crystal	symmetry	functional	remark	result
radium manganese nitride Ra₃MnN₃	P6₃/m, hexagonal	r2SCAN+rVV10	-	cell volume V 339.8 Å³; number of atoms in the cell 14
manganese telluride (MnTe)	Fm3̄m, cubic	PBEsol	not the ground state	cell volume V 174.7 Å³; number of atoms in the cell 8; volume per atom 21.84 Å³
tin osmium oxide Sn₄Os₃O₁₄	Cmmm, orthorhombic	r²SCAN	-	cell volume V 966.0 Å³; number of formula units Z 4; volume per atom 11.50 Å³
tin germanide SnGe₃	Pmn2₁, orthorhombic	PBEsol	-	cell volume V 209.7 Å³; number of formula units Z 2; volume per atom 26.22 Å³
Bi1 Mn1 O5 P1	P2₁/c, monoclinic	r2SCAN+U	-	cell volume V 431.4 Å³; number of atoms in the cell 32
B2 N1 P1	P6̄m2, hexagonal	GFN1-xTB (tight binding)	doubtful: it relaxed to a cell whose proportions differ from the given one's by over 8%	cell volume V (Z = 1) 46.95 Å³; volume per atom 11.74 Å³
rutile tin dioxide	P4₂/mnm, tetragonal	PBE	-	cell volume V 75.54 Å³; number of atoms in the cell 6
Au2 Ca1 Ge1 S4	I222, orthorhombic	r2SCAN+rVV10	-	cell volume V 368.3 Å³; number of atoms in the cell 16; volume per atom 23.02 Å³
Ti-Mo-Ni-Al compound TiMoNi₃Al₃	R3m, rhombohedral	PBEsol	-	cell volume V (hexagonal axes) 313.9 Å³; number of formula units Z 3
strontium zinc arsenide SrZn₂As₂	Pnma, orthorhombic	r2SCAN+rVV10	-	cell volume V 432.8 Å³; number of formula units Z 4
Al3 Li1 P2 Te2	P4̄m2, tetragonal	r2SCAN+rVV10	-	cell volume V 195.4 Å³; number of formula units Z 1; volume per atom 24.42 Å³
TaMo2ReS4Te4	Pm	PBE+D3(BJ)	-	cell volume V (12 atoms) 245.2 Å³
wurtzite SiGe	P6₃mc, hexagonal	GFN1-xTB (tight binding)	-	cell volume V 92.61 Å³; number of formula units Z 2; volume per atom 23.15 Å³
Lu2MgSe4	Cmmm	r²SCAN	-	cell volume V 349.2 Å³; number of atoms in the cell 14
KAsP2O7	C2/c	r²SCAN	-	cell volume V 643.7 Å³; number of atoms in the cell 44; volume per atom 14.63 Å³
NiPt	R-3m	PBEsol	-	cell volume V (hexagonal axes) 78.01 Å³; number of formula units Z 3